Calculated properties

DFT (PBE) run on barrier layer of 2 nm TiN whose Σ5(210) grain boundaries are stuffed with chlorine finished: solution energy of copper = 1.88 eV, migration barrier of copper = 1.45 eV